First-principles data

orthorhombic CrRhNi$_{6}$ in Fmmm, orthorhombic by MACE-MPA-0 (machine-learned potential) → cell volume 370.1 Å³, number of atoms in the cell 32
tetragonal SrMg$_{2}$AgSi in I4mm, tetragonal by optPBE-vdW → conventional cell volume 238.8 Å³, number of atoms in the cell 10
rhombohedral ordered CdS$_{0.25}$Te$_{0.75}$ in R3m, rhombohedral by HSEsol → cell volume (hexagonal axes) 755.3 Å³, number of atoms in the cell 24, volume per atom 31.47 Å³
Sc3AlN4 in C2/m by DFT-PBE → cell volume V 172.5 Å³, number of atoms in the cell 16
tetragonal Rb$_{2}$CoMnO$_{4}$ in I$\bar{4}$, tetragonal by r²SCAN+U → cell volume V 255.7 Å³, number of atoms in the cell 16
monoclinic MnGeTe$_{3}$ in Cc, monoclinic by r²SCAN+rVV10 → unit cell volume (20 atoms) 635.0 Å³, volume per atom 31.75 Å³
trigonal PtTeSe in P$\bar{3}$m1, trigonal by r²SCAN+D3(BJ) → volume of the unit cell 272.1 Å³, number of formula units Z 4, volume per atom 22.68 Å³
trigonal ordered Hg$_{0.125}$Zn$_{0.875}$S$_{0.5}$Se$_{0.5}$ in P3m1, trigonal by DFT (LDA) → unit cell volume (16 atoms) 334.6 Å³
B20 AuBe by DFT-PBEsol → conventional cell volume 102.4 Å³, number of formula units Z 4
Cr$_{2}$AlB$_{2}$ MAB phase by DFT-PBEsol → cell volume V (Z = 2) 92.40 Å³, volume per atom 9.240 Å³
TiCoGe in Pnma by PET-OMat-S (machine-learned potential) → unit cell volume 166.6 Å³, number of formula units Z 4
hexagonal ScMnB$_{2}$ in P6$_{3}$/mmc, hexagonal by DFT-PBE → unit cell volume (8 atoms) 90.16 Å³, volume per atom 11.27 Å³
rhombohedral Nb$_{7}$Ni in R$\bar{3}$m, rhombohedral by DFT (r2SCAN) → cell volume (hexagonal axes) 821.5 Å³, number of atoms in the cell 48
BaPr2NiO5 in Immm by r²SCAN+U → volume of the unit cell 272.9 Å³, number of atoms in the cell 18
monoclinic PdNiSb$_{4}$ in P2$_{1}$/c, monoclinic by DFT-PBEsol → conventional cell volume (12 atoms) 254.7 Å³
rhombohedral Fr$_{4}$ZnAs$_{2}$ in R$\bar{3}$m, rhombohedral by r²SCAN+D3(BJ) → conventional cell volume (hexagonal axes) 985.1 Å³, number of atoms in the cell 21
Zr3PtNiCuAl3 in P-6 by EAM (force field) → unit cell volume (Z = 1) 155.2 Å³
PrRu4P12 in Im-3 by HSEsol → volume of the unit cell (Z = 2) 508.6 Å³, volume per atom 14.96 Å³
monoclinic ordered SrMg$_{1.5}$Cd$_{0.5}$As$_{2}$ in Cm, monoclinic by r²SCAN+rVV10 → cell volume V 498.2 Å³, number of atoms in the cell 20
cubic Ge$_{7}$Si in P$\bar{4}$3m, cubic by DFT-PBEsol → unit cell volume 179.2 Å³, number of formula units Z 1
CuCd in Pnma by DFT (r2SCAN) → volume of the unit cell (8 atoms) 126.7 Å³, volume per atom 15.83 Å³
monoclinic K$_{2}$SnBr$_{6}$ by r²SCAN+rVV10 → conventional cell volume 575.6 Å³, number of formula units Z 2
In3Se2 in C2/m by PET-OMAD-S (machine-learned potential) → cell volume V 257.3 Å³, number of formula units Z 2
orthorhombic AlSn$_{7}$O$_{16}$ in Immm, orthorhombic by r²SCANh → cell volume (48 atoms) 558.2 Å³